Calculated properties

r2SCAN run on CaRhGaGe2 [I-4m2, #119] finished: Vzz at the Ca nucleus = -0.03 ×10²¹ V/m², Vzz at the Rh nucleus = 1.09 ×10²¹ V/m², asymmetry parameter η of the Rh EFG tensor = 0.00, Vzz at the Ga nucleus = -0.88 ×10²¹ V/m², asymmetry parameter η of the Ga EFG tensor = 0.00, magnitude of e²qQ/h at the Ga site = 3.64 MHz